Simulation summary

Crystal, Symmetry, Functional, Magnetic moment [μB per formula unit]
orthorhombic ReWB4, Pmmn, DFT (r2SCAN), 0.00
VW2S4, C2/m, DFT-PBEsol, 0.28
SrYInTe3, C2/m, hybrid DFT (HSE06), 0.00
trigonal BiCsF4, P-3m1, r²SCAN+rVV10, 0.00